Compound  Symmetry  Functional  Result
VNiGa2  P4/mmm, no. 123  r²SCAN  resistivity times mean free path along worst axis 22.9 ×10⁻¹⁶ Ω m²
In4Sn5  C2/m  r²SCAN  bulk modulus 47 GPa